Computed values

formula & symmetry & method & result \\
\hline
tetragonal TiAs₂ & #129 & r2SCAN & conventional cell volume (Z = 2) 102.2 Å³; volume per atom 17.04 Å³ \\
tetragonal Ba₂SrSn₃O₉ & #123 & PET-MAD-S 1.6+D3(BJ) (machine-learned potential) & unit-cell volume (15 atoms) 206.0 Å³; volume per atom 13.74 Å³ \\
tetragonal SrPt₂P₂ & #139 & PBEsol & unit cell volume 174.7 Å³; number of formula units Z 2 \\
monoclinic BeZn₂CdSeTe₃ & #6 & HSE12 & cell volume (Z = 1) 216.4 Å³; volume per atom 27.05 Å³ \\